Calculated properties

LuSc2Hf6 in P6_3/mmc by r²SCAN (remark: the magnetic order is undecided) -> magnetic moment 0.00 μB per formula unit
Ba3PtO4 in Pmm2 by r²SCAN -> magnetic moment 0.00 μB per formula unit
GdYO2 in P63/mmc by r²SCAN -> magnetic moment 0.00 μB per formula unit
CsCuScTe3 in Cmcm by optB86b-vdW -> magnetic moment 0.00 μB per formula unit
AuMn in Pm-3m by WC (remark: not the ground state) -> magnetic moment 4.13 μB per formula unit
strontium yttrium ruthenate in R-3 by PBE (remark: another spin order may be lower) -> magnetic moment 3.00 μB per formula unit
FePt2Ga in I4/mmm by HSE06 (remark: doubtful: the cells may be in different spin or electronic states, so their differences needn't come from the stated change) -> magnetic moment 3.42 μB per formula unit
Ag2CdIn in Pmm2 by r²SCAN -> magnetic moment 0.00 μB per formula unit
TiVB2 in Amm2 by r²SCAN -> magnetic moment 0.00 μB per formula unit
ZrWO4 in I4_1/amd by r2SCAN+U -> magnetic moment 2.00 μB per formula unit
RuRhB2 in P-6m2 by r²SCAN -> magnetic moment 0.00 μB per formula unit
DyPd5Ga in P4/mmm by r²SCAN (remark: 4f moments left out) -> magnetic moment 0.00 μB per formula unit